Computed values

| Compound | Symmetry | Functional | Remark | Result |
|---|---|---|---|---|
| SrZn2Cl6 | C2/m | r²SCAN+D4 | - | unit cell volume 492.1 Å³; number of atoms in the cell 18 |
| Ag3Zn4 | P63/m | DFT-r2SCAN | - | unit cell volume (14 atoms) 215.0 Å³ |
| TiAu2 | P6/mmm | DFT-r2SCAN | - | unit cell volume 50.97 Å³; number of atoms in the cell 3; volume per atom 16.99 Å³ |
| Ba4Se3Te | I4/mmm | PET-OMAD-S (machine-learned potential) | - | unit cell volume 592.7 Å³; number of formula units Z 2; volume per atom 37.04 Å³ |
| Al4AsP3 | P-43m | DFT-PBE | - | unit cell volume 172.0 Å³; number of atoms in the cell 8 |
| Li2Sn2Te3 | R-3m | HSE06+D3 | - | unit cell volume (hexagonal axes, 21 atoms) 560.1 Å³ |
| Ge2Bi2STe4 | Cm | PET-OMAD-S (machine-learned potential) | - | unit cell volume 545.5 Å³; number of formula units Z 2 |
| RuCuAl4 | R-3m | DFT-r2SCAN | - | unit cell volume (hexagonal axes) 293.2 Å³; number of formula units Z 3 |
| KI4 | P1 | r²SCAN+rVV10 | - | unit cell volume (Z = 1) 224.7 Å³ |
| Cs2KAt3 | P-3m1 | r²SCAN+SOC | - | unit cell volume (Z = 1) 347.7 Å³ |
| HfTiN2 | P4/mmm | SCAN | - | unit cell volume 42.11 Å³; number of formula units Z 1 |
| YSc2In2N5 | C2/m | DFT-PBEsol | - | unit cell volume 494.8 Å³; number of atoms in the cell 40 |
| RbLuSeTe | Pmm2 | PET-OMat-S (machine-learned potential) | - | unit cell volume 178.3 Å³; number of atoms in the cell 4 |
| IrAl8 | I4/mmm | DFT-HSE06 | - | unit cell volume 276.7 Å³; number of atoms in the cell 18; volume per atom 15.37 Å³ |
| Mg3(BO3)2 | Pnnm | DFT-r2SCAN | - | unit cell volume 202.8 Å³; number of atoms in the cell 22 |
| Rb2Si2O5 | C2/c | DFT-r2SCAN | - | unit cell volume (Z = 8) 1218 Å³ |
| TiSiO4 | Cmmm | AM05 | - | unit cell volume 110.0 Å³; number of atoms in the cell 12 |
| La3Ge3Cl2 | C2/m | r²SCAN+rVV10 | - | unit cell volume 828.2 Å³; number of atoms in the cell 32 |
| SrFeIrP2 | I-4m2 | DFT-r2SCAN | - | unit cell volume (Z = 2) 176.9 Å³ |
| CaLaFeO4 | I4mm | r²SCAN+U | - | unit cell volume 182.7 Å³; number of atoms in the cell 14; volume per atom 13.05 Å³ |
| BaTa2O6 | P-31m | DFT-r2SCAN | - | unit cell volume (Z = 1) 140.9 Å³ |
| C22H24N2NiO8 | P-1 | r²SCAN+rVV10 | - | unit cell volume 489.1 Å³; number of formula units Z 1 |
| In4Al2As3Bi3 | P3m1 | DFT-PBEsol | - | unit cell volume 369.4 Å³; number of formula units Z 1 |
| MgLaRhSi2 | I-4m2 | DFT-r2SCAN | - | unit cell volume 188.6 Å³; number of atoms in the cell 10; volume per atom 18.86 Å³ |
| TiV2NbO8 | Pm | DFT-PBEsol | - | unit cell volume 201.5 Å³; number of formula units Z 1 |
| cubic PbTiO3 | - | MACE-MPA-0 (machine-learned potential) | - | unit cell volume (Z = 1) 62.81 Å³; volume per atom 12.56 Å³ |
| Ba2CuO2Se | P4/mmm | DFT-r2SCAN | - | unit cell volume (6 atoms) 120.7 Å³; volume per atom 20.12 Å³ |
| WO3 | P31c | r²SCAN+D4 | - | unit cell volume 195.2 Å³; number of formula units Z 4 |
| FePS3 | C2/m | rev-vdW-DF2 | not the ground state | unit cell volume (20 atoms) 376.0 Å³ |
| Fe3Al | I4/mmm | EAM (force field) | - | unit cell volume 200.2 Å³; number of atoms in the cell 16 |
| chalcopyrite BeGeAs2 | - | DFT-r2SCAN | - | unit cell volume (16 atoms) 317.0 Å³ |
| MgZnSn2O6 | Cm | DFT-PBE | - | unit cell volume (20 atoms) 261.5 Å³ |